Cs2MnSe3 (Cmcm) by HSE06 hybrid DFT → theoretical VBM–CBM gap 0.1 eV
MgGeF6 (P-31c) by DFT-LDA → theoretical VBM–CBM gap 5.8 eV
MgZrAg (P4/nmm) by r2SCAN meta-GGA → theoretical VBM–CBM gap 0.0 eV
Hf4Te3SeH4I4 (R3m) by r2SCAN+D3(BJ) → theoretical VBM–CBM gap 1.7 eV